Simulation summary

Task: estimate the PBEsol+D3(BJ) result for SrAuZn<sub>2</sub>Ga intermetallic [I4mm, No. 107].
Answer: unit cell volume (Z = 2) 195.4 Å³

Task: estimate the DFT (r2SCAN) result for RaAu<sub>2</sub> intermetallic [P6/mmm, No. 191].
Answer: unit cell volume 90.18 Å³ and number of atoms in the cell 3

Task: estimate the mBEEF result for the lead tin selenide PbSn<sub>5</sub>Se<sub>6</sub> [C2/m, No. 12].
Answer: unit cell volume (24 atoms) 661.3 Å³

Q: What does DFT-PBEsol give for Sc<sub>5</sub>Ga<sub>3</sub> intermetallic [P6<sub>3</sub>/mcm, No. 193]?
A: The unit cell volume is 326.1 Å³ and the number of atoms in the cell is 16.

Task: estimate the DFT (r2SCAN) result for the vanadium nickel silicide VNiSi [C2/m, No. 12].
Answer: unit cell volume 145.5 Å³ and number of formula units Z 4

Task: estimate the DFT-PBEsol result for Ca<sub>2</sub>CuO<sub>2</sub>Cl<sub>2</sub> [I4/mmm, No. 139].
Answer: unit cell volume (Z = 2) 217.8 Å³ and volume per atom 15.56 Å³

Task: estimate the WC result for CsSiH3 [P21/m].
Answer: unit cell volume (10 atoms) 193.9 Å³

Task: estimate the DFT-PBEsol result for the strontium silver rhodium hydride SrAgRhH<sub>6</sub> [F-43m, No. 216].
Answer: unit cell volume 363.8 Å³, number of atoms in the cell 36 and volume per atom 10.10 Å³